{"formula": "orthorhombic FeAl6(001) grown on hexagonal AlN(10-10)", "xc": "r²SCAN+rVV10", "shortest nearest-neighbour distance across the interface [Å]": 1.90, "interface dipole potential [eV]": 1.03}
{"formula": "orthorhombic Nb2C(011) grown on cubic ScF3(100)", "xc": "r²SCAN+rVV10", "shortest nearest-neighbour distance across the interface [Å]": 2.20, "interface dipole potential [eV]": -1.09}
{"formula": "tetragonal CuInS2(110) grown on tetragonal CdZnTe2(100) [zincblende (110)]", "xc": "r²SCAN+rVV10", "shortest nearest-neighbour distance across the interface [Å]": 2.64}
{"formula": "tetragonal V3B2(100) grown on cubic SiC2N4(100)", "xc": "r²SCAN+rVV10", "shortest nearest-neighbour distance across the interface [Å]": 1.50}
{"formula": "Pnma TiB(101) on Fm-3m Mg2Si(111)", "xc": "r²SCAN+rVV10", "shortest nearest-neighbour distance across the interface [Å]": 2.12, "interface dipole potential [eV]": 1.09}
{"formula": "Fm-3m Ag(111) on Pna21 MgSiN2(100), fit 2", "xc": "r²SCAN+rVV10", "shortest nearest-neighbour distance across the interface [Å]": 2.25, "interface dipole potential [eV]": 0.341}
{"formula": "cubic ErMg(100) grown on tetragonal Ba2OTe(001)", "xc": "r²SCAN+rVV10", "shortest nearest-neighbour distance across the interface [Å]": 3.27, "interface dipole potential [eV]": 1.21}
{"formula": "tetragonal Pd4S(100) grown on monoclinic AlGa3N4(010) [wurtzite (11-20)]", "xc": "r²SCAN+rVV10", "shortest nearest-neighbour distance across the interface [Å]": 2.07, "interface dipole potential [eV]": -0.27}
{"formula": "Fd-3m YPt2(110) on Fm-3m Li3Sb(110), fit 3", "xc": "r²SCAN+rVV10", "shortest nearest-neighbour distance across the interface [Å]": 2.52, "interface dipole potential [eV]": 0.247}
{"formula": "SiO2(001) (I-42d) grown on orthorhombic CdUO4(010)", "xc": "r²SCAN+rVV10", "shortest nearest-neighbour distance across the interface [Å]": 1.63}
{"formula": "hexagonal Ru(0001) grown on rhombohedral MgAl2Se4(0001)", "xc": "r²SCAN+rVV10", "shortest nearest-neighbour distance across the interface [Å]": 2.57, "interface dipole potential [eV]": 1.59}
{"formula": "cubic C(110) grown on cubic Lu2O3(110)", "xc": "r²SCAN+rVV10", "shortest nearest-neighbour distance across the interface [Å]": 1.45}
{"formula": "P21/c Co2Al9(101) on P21/m V2O5(001)", "xc": "r²SCAN+rVV10", "shortest nearest-neighbour distance across the interface [Å]": 1.76, "interface dipole potential [eV]": -3.03}
{"formula": "Fm-3m CoSi2(111) on I4/m Ga2Te5(101)", "xc": "r²SCAN+rVV10", "shortest nearest-neighbour distance across the interface [Å]": 2.37, "interface dipole potential [eV]": 0.746}
{"formula": "cubic In2O3(110) grown on cubic C(110)", "xc": "r²SCAN+rVV10", "shortest nearest-neighbour distance across the interface [Å]": 1.40}
{"formula": "cubic Cu(110) grown on cubic Bi2Sn2O7(110)", "xc": "r²SCAN+rVV10", "shortest nearest-neighbour distance across the interface [Å]": 1.97, "interface dipole potential [eV]": 0.28}